Simulation summary

Pb₂Ag₂SeTeF₂ [#99]
functional: AM05
conventional cell volume: 166.8 Å³
number of formula units Z: 1